According to r2SCAN+D3(BJ)-ATM, Au2HgSiS3Se (Cm) (remark: doubtful: it relaxed to a cell whose proportions differ from the given one's by over 8%) has a computed band gap of 0.6 eV.